Calculated properties

Crystal, Symmetry, measured, Theory, Isobaric heat capacity Cp at 300 K (PBEsol) [J/(mol K)]
Ca2OsH6, Fm-3m, -, "PBEsol, quasi-harmonic to first order, at constant pressure", 117.0
ThCr₂B₆, Immm, -, "PBEsol, quasi-harmonic to first order, at constant pressure, with the electrons' part, if any", 146.7
NiAs-type NiPb, -, -, "PBEsol, quasi-harmonic to first order, at constant pressure, with the electrons' part, if any", 50.2
2H-silicon carbide (SiC), P6₃mc, SiC (phase not stated): heat capacity = 27 J/(mol K) (300 K), "PBEsol, quasi-harmonic to first order, at constant pressure, with the electrons' part, if any", 27.6